Simulation summary

[DFT (PBEsol)] In₂O (diindium monoxide) in No. 224: unit cell volume = 130.0 Å³, number of atoms in the cell = 6
[rVV10] α-NSe: unit cell volume = 599.0 Å³, number of atoms in the cell = 32
[DFT (r2SCAN)] η-TiNi₃ in No. 194: unit cell volume = 182.1 Å³, number of atoms in the cell = 16
[DFT (r2SCAN)] intermetallic PtInGa in No. 129: unit cell volume (Z = 2) = 117.7 Å³
[DFT (r2SCAN)] intermetallic Sc₂Ir₃In₂ in No. 8: unit cell volume = 258.8 Å³, number of atoms in the cell = 14
[r2SCAN+D3(BJ)-ATM] Ba₂Ag₂SeTeF₂ in No. 99: unit cell volume (Z = 1) = 187.4 Å³
[DFT (PBE)] BiVO₄ (bismuth vanadium tetraoxide) in No. 65: unit cell volume (12 atoms) = 157.6 Å³, volume per atom = 13.14 Å³
[DFT (r2SCAN)] Hf₃ZrCN₃ in No. 25: unit cell volume (Z = 1) = 95.59 Å³
[PET-OMat-S (machine-learned potential)] Na₃SbSe₂S₂ in No. 42: unit cell volume (32 atoms) = 826.5 Å³
[SevenNet-0 (machine-learned potential)] TiIn2 in Cmmm: unit cell volume (12 atoms) = 249.4 Å³
[DFT (r2SCAN)] Li2AgInCl6 in R3: unit cell volume (hexagonal axes, Z = 3) = 653.4 Å³, volume per atom = 21.78 Å³
[GFN1-xTB (tight binding)] GeSi₃ in No. 156: unit cell volume = 90.23 Å³, number of formula units Z = 1, volume per atom = 22.56 Å³
[DFT (r2SCAN)] Zn2GeSiSbP3 in P1: unit cell volume = 170.3 Å³, number of atoms in the cell = 8
[DFT (r2SCAN)] intermetallic Ba₂MnBi₂ in No. 72: unit cell volume (20 atoms) = 772.4 Å³
[DFT (PBE)] HfZrAl2N4 in P2/m: unit cell volume (8 atoms) = 84.10 Å³, volume per atom = 10.51 Å³
[PET-OMAD-S (machine-learned potential)] rock-salt lanthanum monoarsenide: unit cell volume = 231.3 Å³, number of formula units Z = 4
[DFT-LDA] alpha-elemental iron: unit cell volume (2 atoms) = 21.18 Å³
[DFT (PBEsol)] CmNi₂ in No. 227: unit cell volume (24 atoms) = 349.7 Å³, volume per atom = 14.57 Å³
[AM05] Al₈P₄As₃Sb in No. 156: unit cell volume = 358.8 Å³, number of atoms in the cell = 16, volume per atom = 22.42 Å³
[DFT (PBEsol)] CaSrTi₂O₆ (calcium strontium titanium oxide) in No. 38: unit cell volume = 233.1 Å³, number of atoms in the cell = 20
[r2SCAN+rVV10] thortveitite-type dizinc pyrophosphate: unit cell volume (22 atoms) = 234.1 Å³
[DFT (PBEsol)] Ni₃Zn₃Ge₂ (nickel zinc germanide) in No. 25: unit cell volume = 100.8 Å³, number of atoms in the cell = 8
[PET-MAD-S 1.6 (machine-learned potential)] YAl₃N₄ (yttrium aluminum nitride) in No. 65: unit cell volume = 158.5 Å³, number of atoms in the cell = 16, volume per atom = 9.905 Å³
[DFT (PBEsol)] MnNiTe₂O₈ in No. 164: unit cell volume = 158.4 Å³, number of formula units Z = 1, volume per atom = 13.20 Å³